DFT results

In$_2$Ga$_2$GeO$_5$N$_2$ (P6$_3$mc) by r²SCAN -> magnetic moment 0.00 μB per formula unit
vanadium cobalt boride (VCoB) (Pnma) by r²SCAN (remark: the magnetic order is undecided) -> magnetic moment 0.4 μB/formula unit
intermetallic Ti$_6$MoIr (I4/mmm) by r²SCAN -> magnetic moment 0.00 μB/formula unit
nickel hexachlorostannate (R$\bar{3}$) by TPSS (remark: another spin order may be lower) -> magnetic moment 2.05 μB/formula unit
ZnInPS (Pmn21) by HSE06 -> magnetic moment 0.00 μB/formula unit
potassium tritelluride (Pnma) by r2SCAN+rVV10 -> net moment per formula unit 0.00 μB
sodium tin fluoride (NaSn$_2$F$_5$) (Ccce) by r2SCAN+rVV10 -> net magnetic moment 0.00 μB/formula unit
Na$_7$Sb$_6$S$_{13}$ (C2/m) by r2SCAN+rVV10 -> magnetic moment 0.00 μB/formula unit
intermetallic YbPtIn$_2$ (Cmcm) by r²SCAN -> net moment per formula unit 0.00 μB
intermetallic Hf$_2$Tl (P4/nmm) by r2SCAN+rVV10 -> total spin moment 0.00 μB per formula unit
TiRu2Zn (Fm-3m) by r²SCAN -> total magnetic moment 0.00 μB/formula unit
InSbSe$_3$ (Pnma) by r2SCAN+rVV10 -> net magnetic moment 0.00 μB per formula unit